Calculated properties

Ag3YTe3 in No. 148 / HSE06 + SOC / undoped a-axis Seebeck coefficient at 900 K 425 uV/K / Sc (undoped, 900 K) 202 uV/K